Simulation summary

Task: estimate the r2SCAN meta-GGA result for HfLi2Rb2Se4 (P4_2/mcm).
Answer: cell volume V (Z = 2) 539.3 Å³

Q: What does r2SCAN meta-GGA give for CoOsTi2 (Fm-3m)?
A: The cell volume V is 225.4 Å³ and the number of formula units Z is 4.

Task: estimate the r2SCAN meta-GGA result for DyGaPd2 (Pnma).
Answer: cell volume (Z = 4) 289.6 Å³

Task: estimate the DFT (PBE) result for O6Sn2TiZr (Pmm2).
Answer: cell volume V 139.4 Å³ and number of formula units Z 1

Q: What does PET-OMat-S (machine-learned potential) give for Al2NP (P3m1)?
A: The unit cell volume (Z = 1) is 60.98 Å³.

Task: estimate the DFT (PBEsol) result for Pb2CdSnTe4 (Imm2).
Answer: unit cell volume 1001 Å³, number of formula units Z 4 and volume per atom 31.29 Å³

Task: estimate the TM result for CdGeN2 (cadmium germanium nitride) (I-4m2).
Answer: unit-cell volume 162.5 Å³ and number of atoms in the cell 8

Task: estimate the r2SCAN meta-GGA result for Al6B8O24YYb (R32).
Answer: conventional cell volume (hexagonal axes, Z = 3) 1075 Å³

Q: What does r2SCAN meta-GGA give for SbScTe (P4/nmm)?
A: The volume of the conventional unit cell is 153.6 Å³ and the number of atoms in the cell is 6.

Q: What does r2SCAN meta-GGA give for Ce2O6Th (Immm)?
A: The cell volume is 248.9 Å³ and the number of atoms in the cell is 18.

Task: estimate the r2SCAN meta-GGA result for rutile SnO2 (P42/mnm).
Answer: unit cell volume 72.87 Å³ and number of formula units Z 2

Q: What does r2SCAN meta-GGA give for AcNb4O6 (P4/mmm)?
A: The unit cell volume (Z = 1) is 142.2 Å³ and the volume per atom is 12.93 Å³.

Q: What does r2SCAN meta-GGA give for Ba2In4Pd5 (Fmmm)?
A: The unit-cell volume (44 atoms) is 1051 Å³.

Q: What does r2SCAN meta-GGA give for Li2Si4O9 (C2)?
A: The unit-cell volume is 415.8 Å³ and the number of formula units Z is 2.

Task: estimate the DFT-LDA result for orthorhombic dicobalt silicide.
Answer: cell volume 119.8 Å³, number of formula units Z 4 and volume per atom 9.980 Å³

Task: estimate the r2SCAN meta-GGA result for As6Hf5Ni4Rh2 (Cm).
Answer: volume of the unit cell 602.5 Å³ and number of atoms in the cell 34